{"compound": "MoCr2Al", "space_group": "Fm-3m", "method": "MS2", "remark": "doubtful", "volume of the conventional unit cell (Z = 4) [Å³]": 216.1}
{"compound": "CdLaCsCl6", "space_group": "P312, #149", "method": "MACE-MPA-0 (machine-learned potential)", "unit-cell volume [Å³]": 354.4, "number of formula units Z": 1}
{"compound": "Ti2AlLiO6", "space_group": "Pmm2, #25", "method": "r²SCAN", "unit cell volume (10 atoms) [Å³]": 128.3}
{"compound": "zincblende AlAs", "space_group": "F-43m, #216", "method": "r2SCAN+rVV10", "unit-cell volume [Å³]": 181.8, "number of formula units Z": 4}